{"formula": "SrPd3Al5", "sg": "Cmcm", "xc": "r²SCAN", "resistivity × MFP, worst axis [×10⁻¹⁶ Ω m²]": 35.8}
{"formula": "Ga2PoS4", "sg": "I4/m", "xc": "r²SCAN", "atomic volume [Å3/atom]": 24.9}
{"formula": "Ge3N4", "sg": "I-43d", "xc": "HSE06", "theoretical minimum vertical gap between the valence and conduction bands [eV]": 3.46}
{"formula": "Ge3Sb2O9", "sg": "P63/m", "case": "p-type conduction", "xc": "r2SCAN with spin–orbit coupling", "maximum S²σ/τ at room temperature [×10¹⁰ W/(m K² s)]": 5.3, "maximum S²σ/τ at 600 K [×10¹⁰ W/(m K² s)]": 14, "maximum S²σ/τ at 900 K [×10¹⁰ W/(m K² s)]": 21}
{"formula": "PbSb2O6(10-11)/In2Se3(10-10)", "xc": "r2SCAN+rVV10 with HSE06 band edges", "valence band offset (PbSb2O6 relative to In2Se3) [eV]": -1.20, "conduction band offset (PbSb2O6 relative to In2Se3) [eV]": 0.15}
{"formula": "Sc3ZrO", "sg": "R3m", "case": "(10-14) surface", "xc": "r²SCAN", "surface energy per unit area [J/m²]": 1.45}
{"formula": "Ca2PtCu4Ge3", "sg": "P-4m2", "xc": "r²SCAN", "reflectance at 450 nm [%]": 48, "reflectance at 550 nm [%]": 60, "reflectance at 633 nm [%]": 70, "reflectance at 650 nm [%]": 70}
{"formula": "chalcopyrite SnMgAs2", "case": "Sn-on-As antisite defect, at the defect's most favorable μ limit", "xc": "r2SCAN+rVV10 with HSE06 band edges", "energy of formation for net charge +2 with the electron chemical potential at the VBM [eV]": 1.54, "energy of formation for net charge +1 with the electron chemical potential at the VBM [eV]": 1.32, "energy of formation for net charge 0 with the electron chemical potential at the VBM [eV]": 1.50, "energy of formation for net charge -1 with the electron chemical potential at the VBM [eV]": 2.37}